With r²SCAN, we obtain for a dilute Ta solute in WCoP (Pnma) (remark: it replaces W) a heat of solution ΔH_sol at the solubility limit of 0.19 eV and a solute misfit volume of 1.5 Å³ per solute atom.

With r²SCAN, we obtain for a dilute Bi solute in Sr3Ir4Ga4 (I-43m) (remark: it replaces Ga) a heat of solution ΔH_sol at the solubility limit of 2.33 eV and a solute misfit volume of 13.4 Å³ per solute atom.

With r²SCAN, we obtain for a dilute Co solute in tetragonal RuSrO3 (I4/mcm) (remark: it replaces Ru) a heat of solution ΔH_sol at the solubility limit of -0.17 eV, a solute misfit volume of -1.1 Å³ per solute atom and an impurity moment μ_imp of 2.6 Bohr magnetons.

With r²SCAN, we obtain for a dilute Pd solute in Mo2C (P-31m) (remark: it replaces Mo) a heat of solution ΔH_sol at the solubility limit of 1.34 eV and a solute misfit volume of 0.8 Å³ per solute atom.

Calculations on a dilute Ge solute in YSi2 (P6/mmm) with r²SCAN (remark: it replaces Si) yield a heat of solution ΔH_sol at the solubility limit of 0.25 eV, a solute misfit volume of 4.1 Å³ per solute atom and a maximum binding energy between the solute and a neighbouring vacancy of 0.36 eV.

With r²SCAN, we obtain for a dilute Si solute in orthorhombic NbScB4 (Immm) (remark: it replaces B) a heat of solution ΔH_sol at the solubility limit of 1.90 eV and a solute misfit volume of 9.1 Å³ per solute atom.

Calculations on a dilute Zr solute in B2 AlNi with r²SCAN (remark: it replaces Al) yield a heat of solution ΔH_sol at the solubility limit of 0.97 eV and a solute misfit volume of 10.7 Å³ per solute atom.

With r²SCAN, we obtain for a dilute Ni solute in orthorhombic In2AuCa (Cmcm) (remark: it replaces Au) a heat of solution ΔH_sol at the solubility limit of 0.20 eV and a solute misfit volume of -8.0 Å³ per solute atom.

With r²SCAN, we obtain for a dilute Pt solute in D022 Al3Ti (remark: it replaces Ti) a heat of solution ΔH_sol at the solubility limit of 1.11 eV and a solute misfit volume of -2.8 Å³ per solute atom.

With r²SCAN, we obtain for a dilute B-for-Ge substitution (BGe) in orthorhombic ScGe2 (Cmcm) a heat of solution ΔH_sol at the solubility limit of 1.75 eV and a solute misfit volume of -10.1 Å³ per solute atom.

Calculations on a dilute Nb solute in Heusler Pd2MgSb with r²SCAN (remark: it replaces Mg) yield a heat of solution ΔH_sol at the solubility limit of 0.59 eV and a solute misfit volume of 3.2 Å³ per solute atom.

With r²SCAN, we obtain for a dilute Sb solute in NbP (I41md) (remark: it replaces P) a heat of solution ΔH_sol at the solubility limit of 1.20 eV and a solute misfit volume of 10.5 Å³ per solute atom.

Calculations on a dilute O-for-C substitution (OC) in orthorhombic GaNb3C (Cmcm) with r²SCAN yield a heat of solution ΔH_sol at the solubility limit of 0.60 eV and a solute misfit volume of -1.7 Å³ per solute atom.

With r²SCAN, we obtain for a dilute Cu solute in TiTaC2 (P4/mmm) (remark: it replaces C) a heat of solution ΔH_sol at the solubility limit of 2.33 eV and a solute misfit volume of 8.2 Å³ per solute atom.

With r²SCAN, we obtain for a dilute Nb-for-Zr substitution (NbZr) in cubic Zr4BN3 (Pm-3m) a heat of solution ΔH_sol at the solubility limit of 0.99 eV and a solute misfit volume of -3.4 Å³ per solute atom.

With r²SCAN, we obtain for a dilute Ca solute on Sc's site in ScB12 (Fm-3m) a heat of solution ΔH_sol at the solubility limit of 1.37 eV, a solute misfit volume of 4.0 Å³ per solute atom and a maximum binding energy between the solute and a neighbouring vacancy of -0.07 eV.